1. BiAsO4 (I41/a): G0W0+BSE refractive index n at 589 nm with electron-hole interaction 2.282; vs lab value: refractive index 2.2 (tetrarooseveltite, scheelite type, at 589 nm, mean index)
2. ordered AgIn<sub>0.5</sub>Al<sub>0.5</sub>O<sub>2</sub> (P3): DFT (r2SCAN) magnetic moment 0.0 Bohr magnetons per atom
3. ScRu2P2 (I4/mmm): PET-MAD-S 1.6 (machine-learned potential) softest optical mode frequency at q = 0 (negative if unstable) 148.7 1/cm
4. Ti<sub>3</sub>VIr<sub>2</sub> (P-3m1): DFT (r2SCAN) (remark: metallic, and in good metals electrons carry most of the heat) bulk modulus divided by modulus of rigidity 2.26, speed of longitudinal sound waves 5.50 km/s, v<sub>t</sub> 2.90 km/s, mean sound velocity v<sub>m</sub> 3.24 km/s, characteristic Debye temperature Θ 394 K, κ<sub>L</sub>,min 1.0 W/m-K
5. WIr<sub>2</sub>In (P4/mmm): SevenNet-0 (machine-learned potential) V/N 17 Å³ per atom
6. Cu<sub>4</sub>Al (P2<sub>1</sub>3): HSE06 with spin–orbit coupling undoped electrical conductivity over relaxation time at 300 K 410 ×10¹⁸ per Ω m s, undoped electrical conductivity over relaxation time at 600 K 410 ×10¹⁸ per Ω m s, undoped electrical conductivity over relaxation time at 900 K 410 ×10¹⁸ per Ω m s
7. rhombohedral aluminum carbide, C-site B, Wyckoff site 3a, (x, y, z) = (0, 0, 0), atomic chemical potentials minimizing the defect formation energy: r2SCAN with HSE06 band edges formation energy (E<sub>F</sub> = E<sub>g</sub>/2) 0.10 eV
8. PdZn3 (I4/mmm): DFT (r2SCAN) principal EFG component V<sub>zz</sub> at the Pd site -4.30 ×10²¹ V/m², (V<sub>xx</sub> − V<sub>yy</sub>)/V<sub>zz</sub> at the Pd site 0.00, unsigned quadrupole coupling constant (QCC) of Pd 68.7 MHz, highest Pd NQR frequency 20.6 MHz